Computed values

Crystal; Symmetry; Case; Method; Result
Cu5Hg2Al; #139; -; LDA; electronic DOS in a window of about ±0.2 eV centered on the Fermi energy 0.248 states/eV per atom
VSe2; #186; using the VS2 cell parameters; rVV10; electronic DOS in a window of about ±0.2 eV centered on the Fermi energy 0.776 states/eV per atom
SrCaAuCu; #38; -; HSE06; "electronic DOS in a window of about ±0.2 eV centered on the Fermi energy 0.453 states/eV per atom; average Fermi velocity 5.729 10⁵ m/s"
W2Mn3Co; R-3m; on the lattice of Nb2Mn3Co; OFR2; electronic DOS in a window of about ±0.2 eV centered on the Fermi energy 1.097 states/eV per atom
Cr3C2; #63; under uniaxial strain of -1.2% in the [010] direction; r2SCAN; "electronic DOS in a window of about ±0.2 eV centered on the Fermi energy 0.707 states/eV per atom; E(ε) − E(0) 1.712 meV/atom; σ (uniaxial, tension positive) -4.957 GPa"
(100) SrAuP surface; #119; slab thickness = 8.6 Å; TASK; electronic DOS in a window of about ±0.2 eV centered on the Fermi energy 0.158 states/eV per atom
BaYMn4P4; #123; P = 6 GPa; PBEsol+SOC; "electronic DOS in a window of about ±0.2 eV centered on the Fermi energy 0.733 states/eV per atom; largest on-site spin moment 1.310 μB; maximum on-site orbital magnetic moment (absolute value) 0.013 μB"
CaRuN3; #63; using the CaFeN3 cell parameters; LDA; electronic DOS in a window of about ±0.2 eV centered on the Fermi energy 0.449 states/eV per atom
Ti2Ni; #139; -; HISS; "electronic DOS in a window of about ±0.2 eV centered on the Fermi energy 0.500 states/eV per atom; average Fermi velocity 5.284 10⁵ m/s"
Zr2Cu2GaAl; P-6m2; -; HSE06; electronic DOS in a window of about ±0.2 eV centered on the Fermi energy 0.555 states/eV per atom
(11-20) CoPdNi3 surface; #160; slab thickness = 3.8 Å; LDA; "electronic DOS in a window of about ±0.2 eV centered on the Fermi energy 1.765 states/eV per atom; largest on-site spin moment 1.972 μB"
Y2NiZn; #11; -; PBEsol; electronic DOS in a window of about ±0.2 eV centered on the Fermi energy 0.841 states/eV per atom
Ti2WIn; P4/mmm; +3% uniaxial strain along [110], other dimensions held; r2SCAN; "electronic DOS in a window of about ±0.2 eV centered on the Fermi energy 0.599 states/eV per atom; average Fermi velocity 3.496 10⁵ m/s; E(ε) − E(0) 12.41 meV/atom; σ (uniaxial, tension positive) 7.313 GPa"
TiCr2; Fd-3m; at 16 GPa; r2SCAN+rVV10; electronic DOS in a window of about ±0.2 eV centered on the Fermi energy 0.477 states/eV per atom
Ta4ZnPbC2; #187; -; LDA; electronic DOS in a window of about ±0.2 eV centered on the Fermi energy 0.483 states/eV per atom
Pd2CuAl; #65; -; PBEsol; "electronic DOS in a window of about ±0.2 eV centered on the Fermi energy 0.276 states/eV per atom; average Fermi velocity 7.807 10⁵ m/s; shear modulus (VRH average) 63.95 GPa; Young's modulus E in the Hill approximation 171.6 GPa; Drude plasma energy ħω_p averaged over directions 5.951 eV; product of resistivity and electron mean free path, averaged over directions 11.64 10⁻¹⁶ Ω m²"
Co2Ni2Cu3; #44; -; PBEsol; "electronic DOS in a window of about ±0.2 eV centered on the Fermi energy 1.068 states/eV per atom; spin polarization around the Fermi energy -66.42 %; shear modulus (VRH average) 83.48 GPa; Young's modulus E in the Hill approximation 220.3 GPa; largest on-site spin moment 1.666 μB; ν_VRH 0.320"
Na2PtO2; P-3m1; on the lattice of Na2NiO2; PBEsol; electronic DOS in a window of about ±0.2 eV centered on the Fermi energy 0.797 states/eV per atom
V4Zn4Co; #139; using the V4CoNi4 cell parameters; r2SCAN; electronic DOS in a window of about ±0.2 eV centered on the Fermi energy 0.743 states/eV per atom
LaCuZnGe2; #119; -; r2SCAN; electronic DOS in a window of about ±0.2 eV centered on the Fermi energy 0.363 states/eV per atom
Sc6Ge2PTe3; C2/m; (010) surface, 11.8 Å film; BEEF-vdW; electronic DOS in a window of about ±0.2 eV centered on the Fermi energy 0.436 states/eV per atom
NbPd2; Immm; at 6 GPa; LDA; "electronic DOS in a window of about ±0.2 eV centered on the Fermi energy 0.571 states/eV per atom; average Fermi velocity 5.947 10⁵ m/s"
Pd2Al; #194; -; SCAN+rVV10; electronic DOS in a window of about ±0.2 eV centered on the Fermi energy 0.259 states/eV per atom
(010) FeB4 surface; #58; slab thickness = 7.9 Å; PBEsol; "electronic DOS in a window of about ±0.2 eV centered on the Fermi energy 0.336 states/eV per atom; spin polarization around the Fermi energy -15.49 %; largest on-site spin moment 0.449 μB"